Calculated properties

* CsLiOsCl6 (space group P312, No. 149): r2SCAN+rVV10 Nv at 300 K 4.8e+20 cm^-3, VB1–VB2 splitting in the spin channel of the VBM 1.80 eV, absolute VBM↑–VBM↓ separation 0.51 eV
* SnV2(PO4)3 (space group C2, No. 5): r2SCAN+U Nv at 300 K 8e+20 cm^-3, VB1–VB2 splitting in the spin channel of the VBM 0.03 eV, absolute VBM↑–VBM↓ separation 1.30 eV
* La4Mn3TiO12 (space group P-1): r2SCAN+U Nv at 300 K 5.3e+19 cm^-3, VB1–VB2 splitting in the spin channel of the VBM 0.09 eV, absolute VBM↑–VBM↓ separation 2.12 eV
* Pb2PuO5 (space group C2/m, No. 12): r²SCAN Nv at 300 K 2.8e+21 cm^-3, VB1–VB2 splitting in the spin channel of the VBM 0.49 eV
* MnSbPoO6 (space group Cc, No. 9): r2SCAN+U Nv at 300 K 2e+20 cm^-3, VB1–VB2 splitting in the spin channel of the VBM 0.08 eV, absolute VBM↑–VBM↓ separation 0.80 eV
* C13H8CuN4O6 (space group P-1): r2SCAN+rVV10 Nv at 300 K 8e+20 cm^-3, VB1–VB2 splitting in the spin channel of the VBM 0.00 eV, absolute VBM↑–VBM↓ separation 0.00 eV
* NiCoCr4S8 (space group F-43m): r²SCAN Nv at 300 K 4.9e+19 cm^-3, VB1–VB2 splitting in the spin channel of the VBM 0.00 eV, absolute VBM↑–VBM↓ separation 0.03 eV
* NaNiRuF6 (space group C2/m, No. 12): r2SCAN+U Nv at 300 K 5.1e+20 cm^-3, VB1–VB2 splitting in the spin channel of the VBM 0.35 eV, absolute VBM↑–VBM↓ separation 0.38 eV
* V4OF11 (space group P1): r2SCAN+U Nv at 300 K 9.9e+20 cm^-3, VB1–VB2 splitting in the spin channel of the VBM 0.02 eV
* Ba4Fe3O10 (space group Cmce, No. 64): r2SCAN+U Nv at 300 K 6.4e+20 cm^-3, VB1–VB2 splitting in the spin channel of the VBM 0.00 eV, absolute VBM↑–VBM↓ separation 0.71 eV
* barium chromate(V) (space group C2, No. 5): r2SCAN+U Nv at 300 K 3.2e+20 cm^-3, VB1–VB2 splitting in the spin channel of the VBM 0.08 eV, absolute VBM↑–VBM↓ separation 2.40 eV
* Sr5Cr3O12Cl (space group P63): r2SCAN+U Nv at 300 K 1.1e+21 cm^-3, VB1–VB2 splitting in the spin channel of the VBM 0.00 eV, absolute VBM↑–VBM↓ separation 2.30 eV
* Cm2Cl5 (space group C2/c): r²SCAN Nv at 300 K 1.2e+21 cm^-3, VB1–VB2 splitting in the spin channel of the VBM 0.00 eV
* LiCe2GaS5 (space group Cmc2_1, No. 36): r²SCAN Nv at 300 K 1.1e+21 cm^-3, VB1–VB2 splitting in the spin channel of the VBM 0.00 eV, absolute VBM↑–VBM↓ separation 1.16 eV
* Li2Mo(PO4)2 (space group Cc, No. 9): r2SCAN+U Nv at 300 K 2.2e+20 cm^-3, VB1–VB2 splitting in the spin channel of the VBM 0.00 eV, absolute VBM↑–VBM↓ separation 1.43 eV
* C18H28CoF6O6 (space group P-1, No. 2): r2SCAN+rVV10 Nv at 300 K 7.5e+20 cm^-3, VB1–VB2 splitting in the spin channel of the VBM 0.37 eV, absolute VBM↑–VBM↓ separation 0.38 eV
* Yb(NO3)3 (space group P2_1/c, No. 14): r2SCAN+rVV10 Nv at 300 K 8.8e+20 cm^-3, VB1–VB2 splitting in the spin channel of the VBM 0.01 eV
* Tl2PaNpO6 (space group I4/mmm): r²SCAN Nv at 300 K 3e+20 cm^-3, VB1–VB2 splitting in the spin channel of the VBM 0.40 eV, absolute VBM↑–VBM↓ separation 1.14 eV
* K2Cu3P4O12F4 (space group P2_1/c, No. 14): r²SCAN Nv at 300 K 5.6e+20 cm^-3, VB1–VB2 splitting in the spin channel of the VBM 0.00 eV, absolute VBM↑–VBM↓ separation 0.45 eV
* Fr4VS4 (space group P4_2/nmc, No. 137): r2SCAN+rVV10 Nv at 300 K 8.9e+19 cm^-3, VB1–VB2 splitting in the spin channel of the VBM 0.00 eV, absolute VBM↑–VBM↓ separation 1.54 eV
* SrLa2Co3O9 (space group P-1, No. 2): r2SCAN+U Nv at 300 K 1.4e+19 cm^-3, VB1–VB2 splitting in the spin channel of the VBM 0.17 eV, absolute VBM↑–VBM↓ separation 0.39 eV
* FrCr5Se8 (space group C2/m, No. 12): r²SCAN Nv at 300 K 9.1e+19 cm^-3, VB1–VB2 splitting in the spin channel of the VBM 0.01 eV, absolute VBM↑–VBM↓ separation 0.25 eV
* CsPuSiS4 (space group P-1, No. 2): r2SCAN+rVV10 Nv at 300 K 1.2e+21 cm^-3, VB1–VB2 splitting in the spin channel of the VBM 0.00 eV, absolute VBM↑–VBM↓ separation 1.13 eV
* Li4CoCrO6 (space group C2, No. 5): r2SCAN+U Nv at 300 K 5.1e+19 cm^-3, VB1–VB2 splitting in the spin channel of the VBM 0.43 eV, absolute VBM↑–VBM↓ separation 0.63 eV